Calculated properties

Crystal; Space group; Method; Result
CsLi(N3)2; P21/m; r2SCAN+rVV10; energy above competing phases 37 meV/atom
Pd2HgIn; Fm-3m, #225; DFT-r2SCAN; energy above competing phases 41 meV/atom
Na2Pd2Sn; P-3m1, #164; DFT-r2SCAN; "energy above competing phases 30 meV/atom; states at Fermi level 0.30 per eV per atom"
Cs2KAs; P63/mmc; r2SCAN+rVV10; energy above competing phases -6 meV/atom
MnAsO4 (manganese(III) arsenate); C2/c, #15; r2SCAN+U; energy above competing phases 4 meV/atom
VO(AsO4) (vanadyl arsenate); P1, #1; r2SCAN+U; energy above competing phases 6 meV/atom
Fe2BrF5; P4/nbm, #125; r2SCAN+rVV10; energy above competing phases 46 meV/atom
ZnMnF4; I41md, #109; DFT-r2SCAN; energy above competing phases 6 meV/atom
Na2SrHgSb2; Pmc21; r2SCAN+rVV10; energy above competing phases -23 meV/atom
Sc3Os3BeSi2; P-62m; DFT-r2SCAN; "energy above competing phases 10 meV/atom; states at Fermi level 0.67 per eV per atom"
Th3HgN; Pm-3m, #221; DFT-r2SCAN; "energy above competing phases 65 meV/atom; states at Fermi level 0.88 per eV per atom"
Bi(IO3)2Cl; C2, #5; vdW-DF3-opt2; energy above competing phases 20 meV/atom
LiIrPtGa4; P4/mmm, #123; DFT-r2SCAN; "energy above competing phases 26 meV/atom; states at Fermi level 0.37 per eV per atom"
BaBiCl; I4/mmm, #139; r2SCAN+rVV10; "energy above competing phases 15 meV/atom; states at Fermi level 0.07 per eV per atom"
KCuVF7; C2/c, #15; r2SCAN+U; energy above competing phases 13 meV/atom
Mn2InO4; Imma, #74; r2SCAN+rVV10; energy above competing phases 60 meV/atom
RbB2F7; P1; DFT-r2SCAN; energy above competing phases 3 meV/atom
BeAl2TiO6; P-1, #2; DFT-r2SCAN; "energy above competing phases 42 meV/atom; cohesive energy 6.49 eV/atom"
CdSO4; I-42m; DFT-r2SCAN; energy above competing phases 14 meV/atom
Sr2CrRuO6; Cmc21, #36; DFT-r2SCAN; energy above competing phases 25 meV/atom
Sr3H3I2Br; Pmm2, #25; r2SCAN+rVV10; energy above competing phases 7 meV/atom
NaMo2O4; P21/m; r2SCAN+rVV10; energy above competing phases -19 meV/atom
delafossite AgLuO2; R-3m; r2SCAN+rVV10; energy above competing phases 9 meV/atom
IrSBr5; P-1, #2; r2SCAN+rVV10; energy above competing phases 5 meV/atom
Li2PbSn2; Cmmm; DFT-r2SCAN; "energy above competing phases 52 meV/atom; states at Fermi level 0.34 per eV per atom"
Cs2BiIO6; Fm-3m, #225; r2SCAN+rVV10; energy above competing phases 83 meV/atom
PON; I212121; DFT-r2SCAN; energy above competing phases -56 meV/atom
VF2 (vanadium(II) fluoride); P-3m1, #164; r2SCAN+rVV10; energy above competing phases 101 meV/atom
Zn2Ru5Se10S2; Pca21; DFT-r2SCAN; "energy above competing phases 47 meV/atom; cohesive energy 4.03 eV/atom"
Na2CdO2; Cc; DFT-r2SCAN; energy above competing phases 28 meV/atom
Ag2LaLuS4; Pc, #7; DFT-r2SCAN; energy above competing phases 32 meV/atom
ZnGa7Te8; R3m, #160; DFT-r2SCAN; "energy above competing phases 121 meV/atom; cohesive energy 2.81 eV/atom; states at Fermi level 0.02 per eV per atom"